According to derived from HSE06, and from the study of self-trapping (r2SCAN+rVV10, with the carrier's self-interaction removed), with any spin-orbit correction, BiSbClF₇ in P1̄, no. 2 has a calculated band gap (including any spin-orbit correction) minus the self-trapped electron level depth of 1.35 eV.
At the derived from HSE06, and from the study of self-trapping (r2SCAN, with the carrier's self-interaction removed), with any spin-orbit correction level, PZT 75/25 in P1, no. 1 shows a calculated band gap (including any spin-orbit correction) minus the self-trapped electron level depth of 2.30 eV.